Computed values

- BeS<sub>0.369</sub>Se<sub>0.631</sub> [F-43m], random alloy: hybrid DFT (HSE06) calculated E<sub>g</sub> 3.60 eV
- AlGaSb<sub>2</sub> [P-4m2]: GW (G₀W₀@r²SCAN) calculated E<sub>g</sub> 1.26 eV
- Ag(C<sub>8</sub>H<sub>6</sub>ON<sub>4</sub>S)(PF<sub>6</sub>) [Cm]: r²SCAN+rVV10 calculated E<sub>g</sub> 1.50 eV
- Ga<sub>8</sub>Ir<sub>3</sub>Dy<sub>3</sub> [Immm]: DFT (r2SCAN) (remark: 4f levels left out) calculated E<sub>g</sub> 0.00 eV
- K2PbSnBr6 [R3]: hybrid DFT (HSE06) calculated E<sub>g</sub> 2.63 eV
- cubic zinc selenide, at 1 GPa: N12-SX calculated E<sub>g</sub> 2.55 eV [experiment: ZnSe (F-43m) at ambient pressure: band gap = 2.67 eV (300 K, direct)]
- barium hafnium sulfide [Cmmm]: WC calculated E<sub>g</sub> 0.76 eV
- CuBiGe<sub>2</sub>O<sub>6</sub> [C2/c]: hybrid DFT (HSE06) calculated E<sub>g</sub> 2.67 eV